monoclinic Hf6CN5 (C2/m, #12)
functional: PET-OMAD-S (machine-learned potential)
unit-cell volume: 276.2 Å³
number of atoms in the cell: 24
volume per atom: 11.51 Å³

monoclinic TiKO3 (C2/m, #12)
functional: MACE-MPA-0 (machine-learned potential)
unit-cell volume: 257.0 Å³
number of atoms in the cell: 20

tetragonal Zn3AuPt2 (P4/mmm, #123)
functional: AM05
unit-cell volume: 86.41 Å³
number of formula units Z: 1
volume per atom: 14.40 Å³

tetragonal ScAsTe (P4/nmm, #129)
functional: DFT-r2SCAN
unit-cell volume: 134.1 Å³
number of formula units Z: 2
volume per atom: 22.35 Å³

tetragonal lanthanum copper oxysulfide (P4/nmm, #129)
functional: RPBE
unit-cell volume: 141.6 Å³
number of formula units Z: 2
volume per atom: 17.70 Å³

tetragonal Al2RuRe4 (I4/mmm, #139)
functional: DFT-r2SCAN
unit-cell volume (14 atoms): 198.5 Å³
volume per atom: 14.18 Å³

cubic Cd3ZnO4 (Pm-3m, #221)
functional: DFT-PBE
unit-cell volume: 103.6 Å³
number of formula units Z: 1
volume per atom: 12.95 Å³

orthorhombic YbCeSe3 (Cmcm, #63)
functional: r2SCAN+rVV10
unit-cell volume: 522.8 Å³
number of formula units Z: 4
volume per atom: 26.14 Å³

orthorhombic PtFeLaB2 (F222, #22)
functional: DFT-r2SCAN
unit-cell volume: 294.2 Å³
number of formula units Z: 4

orthorhombic Zr3CsON3 (Pmn21, #31)
functional: DFT-r2SCAN
unit-cell volume: 231.0 Å³
number of atoms in the cell: 16

tetragonal AgNa2Br3 (P4/nmm, #129)
functional: optB86b-vdW
unit-cell volume (12 atoms): 324.0 Å³
volume per atom: 27.00 Å³

tetragonal Pb4CsAs3 (P4/mmm, #123)
functional: DFT-PBE
unit-cell volume: 293.2 Å³
number of atoms in the cell: 8

monoclinic VLi4F8 (P2, #3)
functional: PBE+U
unit-cell volume: 154.7 Å³
number of formula units Z: 1

orthorhombic NiRbKO2 (Cmcm, #63)
functional: DFT-PBE
unit-cell volume: 445.5 Å³
number of formula units Z: 4
volume per atom: 22.27 Å³

rhombohedral Bi7Rh7V6 (R3, #146)
functional: DFT (LDA)
unit-cell volume (hexagonal axes): 1163 Å³
number of formula units Z: 3
volume per atom: 19.39 Å³

CoFeO(AsO4) (C2/c)
functional: PBE+U
unit-cell volume (Z = 4): 394.6 Å³

MgIr2Si2 (P4/nmm)
functional: DFT-r2SCAN
unit-cell volume (10 atoms): 157.4 Å³

orthorhombic mercury(II) sulfide (Pnma, #62)
functional: r2SCAN+D3(BJ)
unit-cell volume (Z = 4): 197.6 Å³

Sc2Pt6B (Fm-3m)
functional: DFT-r2SCAN
unit-cell volume (36 atoms): 547.6 Å³
volume per atom: 15.21 Å³

monoclinic ZrHfGe2O8 (Pm, #6)
functional: r2SCAN+D3(BJ)
unit-cell volume: 134.7 Å³
number of formula units Z: 1

ScCl2 (Fm-3m)
functional: DFT-PBEsol
unit-cell volume: 246.1 Å³
number of formula units Z: 4

tetragonal Sn2Pb2Se3S (I4/mmm, #139)
functional: PET-OMat-S (machine-learned potential)
unit-cell volume: 452.4 Å³
number of formula units Z: 2
volume per atom: 28.28 Å³

trigonal ordered TiS0.5Se0.75Te0.75 (P3m1, #156)
functional: r2SCAN+rVV10
unit-cell volume (12 atoms): 283.3 Å³

orthorhombic Au2CuLa (Cmcm, #63)
functional: PET-OMat-S (machine-learned potential)
unit-cell volume: 348.8 Å³
number of atoms in the cell: 16
volume per atom: 21.80 Å³

tetragonal Bi2PbOS3 (P4/nmm, #129)
functional: r2SCAN+rVV10
unit-cell volume (Z = 2): 318.2 Å³
volume per atom: 22.73 Å³

tetragonal ZrLaAs (P4/nmm, #129)
functional: DFT-PBEsol
unit-cell volume: 143.4 Å³
number of formula units Z: 2

Ti3RhIr8 (P2/m)
functional: DFT-r2SCAN
unit-cell volume: 170.9 Å³
number of formula units Z: 1

triclinic Zn7S2O18H10 (P-1, #2)
functional: DFT-r2SCAN
unit-cell volume: 357.8 Å³
number of formula units Z: 1
volume per atom: 9.670 Å³

orthorhombic Sn5C4Ge (Imm2, #44)
functional: DFT-PBEsol
unit-cell volume: 358.2 Å³
number of formula units Z: 2

orthorhombic CuNiCo (Imm2, #44)
functional: EAM (force field)
unit-cell volume: 67.55 Å³
number of formula units Z: 2

tetragonal AgSrGe3 (I4mm, #107)
functional: r2SCAN+rVV10
unit-cell volume (10 atoms): 216.2 Å³

SnGeSi4 (P-3m1)
functional: DFT-r2SCAN
unit-cell volume: 272.4 Å³
number of atoms in the cell: 12